Calculated properties

compound	symmetry	case	theory	hole eff. mass (directional harmonic avg.) [m0]	E_strain [meV/atom]	uniaxial stress (+ tensile, − compressive) [GPa]
monoclinic HfS3	P21/m, #11	[100] axis strained by +3%, remaining dimensions unchanged	r²SCAN+D3(BJ)	0.810	5.805	3.027